DFT results

compound & observed & functional & remark & result \\
\hline
ZnGeN₂ (010) (Pna2₁) grown on AlGa₃N₄ (010) (Cm) [wurtzite (11-20)] & - & r²SCAN+rVV10 & - & separation work 4.29 J/m²; shortest interatomic distance across the interface 1.89 Å; interfacial dipole energy 0.28 eV \\
SrCaSi (101) (Pnma) grown on Zr₃GeO₈ (101) (I4̄2m) & - & r²SCAN+rVV10 & - & separation work 2.20 J/m²; shortest interatomic distance across the interface 2.27 Å; interfacial dipole energy -0.43 eV \\
R-3m PtCoO2(01-12) on Pnma NiGe(101) & - & r²SCAN+rVV10 & - & separation work 2.39 J/m²; shortest interatomic distance across the interface 1.89 Å; interfacial contact potential 0.266 eV \\
Ti₃O (0001) (P3̄1c) grown on BN (111)B (F4̄3m) & - & r²SCAN+rVV10 & this method failed a lab check: work of separation & separation work 4.56 J/m² \\
Ag₂ZnSnS₄ (001) (I4̄2m) grown on GaP (100) (F4̄3m) & - & r²SCAN+rVV10 & - & separation work 1.39 J/m²; shortest interatomic distance across the interface 2.39 Å; interfacial dipole energy -0.831 eV \\
Sn(100) on Al2O3(100) (β-gallia structure) & Sn on Al2O3: work of adhesion 0.204 J/m² (liquid metal, at metal's melting point) & r²SCAN+rVV10 & this method failed a lab check: a work of adhesion's change between two substrates & ideal work of separation (W_sep) 0.350 J/m²; work of adhesion W_ad (at most 2γ_metal) 0.354 J/m² \\
SrGa₄ (101) (I4/mmm) grown on MgAg (111) (Pm3̄m) & - & r²SCAN+rVV10 & - & separation work 1.71 J/m²; shortest interatomic distance across the interface 2.57 Å; interfacial contact potential 0.61 eV \\
Cs₂PbCl₆ (111) (Fm3̄m) grown on CaMg₂N₂ (0001) (P3̄m1) & - & r²SCAN+rVV10 & - & separation work 1.29 J/m²; shortest interatomic distance across the interface 2.63 Å; interfacial dipole energy 1.94 eV \\
I4/mmm Ba2HfS4(001) on Fm-3m YN(100) & - & r²SCAN+rVV10 & - & separation work 0.531 J/m²; shortest interatomic distance across the interface 3.10 Å; interfacial dipole energy -0.238 eV \\
Ti₃AlC₂ (0001) (P6₃/mmc) grown on TiN (100) (Fm3̄m) & - & r²SCAN+rVV10 & - & separation work 2.93 J/m²; shortest interatomic distance across the interface 2.16 Å; interfacial contact potential 2.01 eV \\
Ac (110) (Fm3̄m) grown on AlF₃ (101̄4) (R3̄c) & - & r²SCAN+rVV10 & this method failed a lab check: work of separation & separation work 0.82 J/m² \\
CaCrO₄ (100) (I4₁/amd) grown on HfS₂ (0001) (P3̄m1) & - & r²SCAN+rVV10 & - & separation work 0.28 J/m²; shortest interatomic distance across the interface 2.96 Å; interfacial dipole energy 0.24 eV \\
Ag₂SiS₃ (001) (P2₁/c) grown on RuGe (100) (P2₁3) & - & r²SCAN+rVV10 & - & separation work 1.40 J/m²; shortest interatomic distance across the interface 2.36 Å; interfacial dipole energy 0.716 eV \\
MnIr (112) (P4/mmm) grown on ScRh₃ (110) (Pm3̄m) & - & r²SCAN+rVV10 & - & separation work 5.56 J/m²; shortest interatomic distance across the interface 2.62 Å; interfacial contact potential -0.153 eV \\
BaTiO₃ (100) (Amm2) grown on AlSb (100) (F4̄3m) & - & r²SCAN+rVV10 & - & separation work 1.05 J/m²; shortest interatomic distance across the interface 1.75 Å \\
ZnS (110) (F4̄3m) grown on AgGaTe₂ (101) (I4̄2d) & - & r²SCAN+rVV10 & - & separation work 0.29 J/m²; shortest interatomic distance across the interface 2.59 Å; interfacial dipole energy 0.01 eV \\
GeTe (112̄0) (R3m) grown on PbSe (110) (Fm3̄m) & - & r²SCAN+rVV10 & - & separation work 0.905 J/m²; shortest interatomic distance across the interface 2.63 Å; interfacial dipole energy 0.586 eV \\
Cu (111) coating on Ti-terminated 211 MAX-structured Ti₂AlC (0001) & - & r²SCAN+rVV10 & this method failed its lab check & ideal work of separation (W_sep) 4.22 J/m²; work of adhesion W_ad (at most 2γ_metal) 3.71 J/m²; Young's contact angle 0 degrees \\
TiN (100) (Fm3̄m) grown on MgO (100) (Fm3̄m) & - & r²SCAN+rVV10 & this method failed a lab check: work of separation & separation work 2.51 J/m² \\
SrMg₂As₂ (0001) (P3̄m1) grown on BN (0001) (P6₃/mmc) & - & r²SCAN+rVV10 & - & separation work 0.361 J/m²; shortest interatomic distance across the interface 2.88 Å; interfacial dipole energy 0.878 eV \\
WN (101̄0) (P6̄m2) grown on Nb (100) (Im3̄m) & - & r²SCAN+rVV10 & - & separation work 4.05 J/m²; shortest interatomic distance across the interface 2.07 Å; interfacial contact potential 1.49 eV \\
Cu (100) (Fm3̄m) grown on TaC (100) (Fm3̄m) & - & r²SCAN+rVV10 & - & separation work 2.35 J/m²; shortest interatomic distance across the interface 2.02 Å; interfacial contact potential 1.12 eV \\
Fm-3m YH2(111) on Fm-3m Rh2P(110) & - & r²SCAN+rVV10 & - & separation work 2.41 J/m²; shortest interatomic distance across the interface 1.71 Å; interfacial contact potential -1.98 eV \\
KLaTe₂ (101̄1) (R3̄m) grown on GeO₂ (100) (P4₂/mnm) & - & r²SCAN+rVV10 & - & separation work 0.582 J/m²; shortest interatomic distance across the interface 2.44 Å; interfacial dipole energy -1.93 eV \\